Within r2SCAN+SOC, MgAg2Al2 (space group C2/m) is found to have a cell volume of 174.1 Å³ and a number of formula units Z of 2.